Simulation summary

Calculations on the (001) V2Si surface (Pnma, No. 62) (V termination above Si) with DFT (r2SCAN) yield an outward displacement of the outermost V atoms relative to the slab centre of -0.42 Å.
With DFT (r2SCAN), we obtain for the (100) surface plane of padmaite (BiPdSe) (BiSe termination above Pd) an outward displacement of the outermost Se atoms relative to the slab centre of -0.04 Å and an outward displacement of the outermost Bi atoms relative to the slab centre of -0.04 Å.